Crystal	Space group	Functional	Result
Ca₂ScPt₃Ge₄	P4̄m2	DFT (r2SCAN)	mean atoms-in-molecules (AIM) basin volume for Ca 13.9 Å³; mean atoms-in-molecules (AIM) basin volume for Sc 11.3 Å³; mean atoms-in-molecules (AIM) basin volume for Pt 26.2 Å³; mean atoms-in-molecules (AIM) basin volume for Ge 19.5 Å³
ZnAl2SeS3	P1	DFT (r2SCAN)	mean atoms-in-molecules (AIM) basin volume for Zn 13.6 Å³; mean atoms-in-molecules (AIM) basin volume for Al 5.5 Å³; mean atoms-in-molecules (AIM) basin volume for Se 34.2 Å³; mean atoms-in-molecules (AIM) basin volume for S 31.1 Å³
Sr2PtAmO6	P21/c	DFT (r2SCAN)	mean atoms-in-molecules (AIM) basin volume for Sr 16.4 Å³; mean atoms-in-molecules (AIM) basin volume for Pt 12.4 Å³; mean atoms-in-molecules (AIM) basin volume for Am 15.2 Å³; mean atoms-in-molecules (AIM) basin volume for O 13.2 Å³
BaAg₂CrS₄	I222	DFT (r2SCAN)	mean atoms-in-molecules (AIM) basin volume for Ag 21.1 Å³; mean atoms-in-molecules (AIM) basin volume for Ba 26.5 Å³; mean atoms-in-molecules (AIM) basin volume for Cr 10.5 Å³; mean atoms-in-molecules (AIM) basin volume for S 27.1 Å³
C₁₀H₁₉Br₂N₃	P2₁	r2SCAN+rVV10	mean atoms-in-molecules (AIM) basin volume for C 9.6 Å³; mean atoms-in-molecules (AIM) basin volume for H 5.5 Å³; mean atoms-in-molecules (AIM) basin volume for N 13.2 Å³; mean atoms-in-molecules (AIM) basin volume for Br 42.2 Å³
RuRhZnSi	F4̄3m	DFT (r2SCAN)	mean atoms-in-molecules (AIM) basin volume for Ru 15.5 Å³; mean atoms-in-molecules (AIM) basin volume for Rh 15.4 Å³; mean atoms-in-molecules (AIM) basin volume for Zn 9.4 Å³; mean atoms-in-molecules (AIM) basin volume for Si 10.5 Å³
CaNiGe₃	Cmmm	DFT (r2SCAN)	mean atoms-in-molecules (AIM) basin volume for Ca 13.4 Å³; mean atoms-in-molecules (AIM) basin volume for Ni 15.2 Å³; mean atoms-in-molecules (AIM) basin volume for Ge 21.2 Å³
Cu₄Mo₅O₁₇	P1̄	DFT (r2SCAN)	mean atoms-in-molecules (AIM) basin volume for Cu 11.6 Å³; mean atoms-in-molecules (AIM) basin volume for Mo 9.3 Å³; mean atoms-in-molecules (AIM) basin volume for O 12.9 Å³
SrMnF₅	C2/c	r2SCAN+U	mean atoms-in-molecules (AIM) basin volume for Sr 17.1 Å³; mean atoms-in-molecules (AIM) basin volume for Mn 7.6 Å³; mean atoms-in-molecules (AIM) basin volume for F 16.7 Å³
ZrPt5Si	P4/mmm	DFT (r2SCAN)	mean atoms-in-molecules (AIM) basin volume for Zr 11.3 Å³; mean atoms-in-molecules (AIM) basin volume for Pt 18.4 Å³; mean atoms-in-molecules (AIM) basin volume for Si 8.0 Å³
NiPd2Se4	C2/m	DFT (r2SCAN)	mean atoms-in-molecules (AIM) basin volume for Ni 10.9 Å³; mean atoms-in-molecules (AIM) basin volume for Pd 16.0 Å³; mean atoms-in-molecules (AIM) basin volume for Se 21.5 Å³
SrSn₂	P6₃mc	DFT (r2SCAN)	mean atoms-in-molecules (AIM) basin volume for Sr 22.1 Å³; mean atoms-in-molecules (AIM) basin volume for Sn 39.8 Å³